{"formula": "AlCu₇Y₂", "sg": "P4̄m2, No. 115", "xc": "DFT-r2SCAN", "Drude plasma frequency [eV]": 5.32, "root-mean-square Fermi velocity [×10⁵ m/s]": 5.92, "ρ_0 × λ [×10⁻¹⁶ Ω m²]": 10.9, "smallest principal plasma frequency [eV]": 4.07, "maximum plasma frequency [eV]": 5.85, "ρ_0λ along the best axis [×10⁻¹⁶ Ω m²]": 8.96}
{"formula": "Am₃Mn₄O₁₂Y", "sg": "Pm, No. 6", "xc": "r2SCAN+U", "Drude plasma frequency [eV]": 0.19, "root-mean-square Fermi velocity [×10⁵ m/s]": 0.88, "smallest principal plasma frequency [eV]": 0.11, "maximum plasma frequency [eV]": 0.27, "ρ_0λ along the best axis [×10⁻¹⁶ Ω m²]": 765, "degree of spin polarization of the current [%]": -53}
{"formula": "Cu2Ag3Au2", "sg": "Cmmm", "xc": "DFT-r2SCAN", "Drude plasma frequency [eV]": 7.18, "root-mean-square Fermi velocity [×10⁵ m/s]": 10.7, "ρ_0 × λ [×10⁻¹⁶ Ω m²]": 10.7, "smallest principal plasma frequency [eV]": 6.74, "maximum plasma frequency [eV]": 7.50, "ρ_0λ along the best axis [×10⁻¹⁶ Ω m²]": 8.99}
{"formula": "Ba₄CuPt", "sg": "P2/m, No. 10", "xc": "r2SCAN+rVV10", "Drude plasma frequency [eV]": 2.59, "root-mean-square Fermi velocity [×10⁵ m/s]": 3.81, "smallest principal plasma frequency [eV]": 2.48, "maximum plasma frequency [eV]": 2.65}